CuInGeSe4 (I-4), Sn on In's site
functional: r²SCAN+rVV10 with HSE06 band edges
zero phonon line (hole capture at charge 0): 1.28 eV
relaxation energy (hole capture at charge 0): 0.34 eV
mean phonon energy (hole capture at charge 0): 19 meV
lower bound on the Huang Rhys factor (hole capture at charge 0): 17.7
classical barrier to nonradiative capture (hole capture at charge 0): 0.65 eV
emission peak if radiative (hole capture at charge 0): 0.94 eV

rutile tin dioxide (P4₂/mnm), native O interstitial
functional: r²SCAN with HSE06 band edges
zero phonon line (electron capture at charge +1): 2.07 eV
relaxation energy (electron capture at charge +1): 0.79 eV
mean phonon energy (electron capture at charge +1): 62 meV
lower bound on the Huang Rhys factor (electron capture at charge +1): 12.8
classical barrier to nonradiative capture (electron capture at charge +1): 0.52 eV
emission peak if radiative (electron capture at charge +1): 1.28 eV

rock-salt MgSe (Fm-3m), Se vacancy
functional: r²SCAN with HSE06 band edges
remark: further charges may be stable
zero phonon line (hole capture at charge +1): 1.88 eV
relaxation energy (hole capture at charge +1): 0.70 eV
mean phonon energy (hole capture at charge +1): 32 meV
lower bound on the Huang Rhys factor (hole capture at charge +1): 21.8
classical barrier to nonradiative capture (hole capture at charge +1): 0.50 eV
emission peak if radiative (hole capture at charge +1): 1.18 eV

hexagonal boron nitride, interstitial Si atom
functional: DD-RSH-CAM
zero phonon line (electron capture at charge +1): 3.42 eV
relaxation energy (electron capture at charge +1): 1.57 eV
emission peak if radiative (electron capture at charge +1): 1.85 eV
emission width at 300 K (electron capture at charge +1): 0.79 eV